DFT results

Crystal & Space group & Functional & Result \\
\hline
Li11Si6As5Te22 & C2 & r2SCAN+rVV10 & unit cell volume 2376 Å³; number of formula units Z 2 \\
Cu2MgSiSe2Te2 & Fmm2 & HISS & unit cell volume (Z = 4) 793.4 Å³ \\